Calculated properties

According to r²SCAN+rVV10, Pt₃Te₄(0001) (R3̄m) grown on TaIr₃(111) (Pm3̄m) has a W_sep of 2.09 J m-2, a minimum atom–atom distance between film and substrate of 2.57 Å and a Φ(Pt₃Te₄) − Φ(TaIr₃) of -0.60 eV. According to r²SCAN+rVV10, tantalum diboride (0001) (P6/mmm) grown on lanthanum tantalate (100) (P2₁/c) (remark: this method failed a lab check: work of separation) has a W_sep of 1.62 J m-2. According to r²SCAN+rVV10, Ag₂SiS₃(101̄) (P2₁/c) grown on aluminum carbide (0001) (R3̄m) has a W_sep of 0.41 J m-2, a minimum atom–atom distance between film and substrate of 2.31 Å and an interfacial dipole energy of 0.23 eV. According to r²SCAN+rVV10, AlInN₂(100) (Pmc2₁) [wurtzite (11-20)] grown on InGa₃N₄(010) (Cm) [wurtzite (11-20)] has a W_sep of 4.28 J m-2, a minimum atom–atom distance between film and substrate of 1.88 Å and an interfacial dipole energy of 0.32 eV. According to r²SCAN+rVV10, nickel antimonide (101̄0) (P6₃/mmc) grown on palladium monosilicide (011) (Pnma) has a W_sep of 1.52 J m-2, a minimum atom–atom distance between film and substrate of 2.25 Å and a Φ(NiSb) − Φ(PdSi) of -0.12 eV. According to r²SCAN+rVV10, beryllium telluride (110) (F4̄3m) grown on cadmium telluride (110) (F4̄3m) has a W_sep of 0.0923 J m-2, a minimum atom–atom distance between film and substrate of 2.58 Å and an interfacial dipole energy of 0.183 eV. According to r²SCAN+rVV10, ruthenium dioxide (100) (P4₂/mnm) grown on aluminum(111) (Fm3̄m), fit 4 has a W_sep of 5.14 J m-2, a minimum atom–atom distance between film and substrate of 1.77 Å and a Φ(RuO₂) − Φ(Al) of 1.81 eV. At the r²SCAN+rVV10 level, Fm-3m Ag(100) on F-43m YNiSb(100) (remark: this method failed a lab check: work of separation) shows a W_sep of 1.89 J m-2.